First-principles data

compound & space group & case & theory & result \\
\hline
triclinic CaBiO(PO$_4$) & P$\bar{1}$, No. 2 & (1 0 0) slab, top layer BiO$_2$, then O & r2SCAN & direction-averaged surface stress (tensile positive) 0.3 N/m \\
trigonal Hf-V compound Hf$_2$V & P$\bar{3}$m1, No. 164 & - & r2SCAN+D4 & compression modulus 107 GPa \\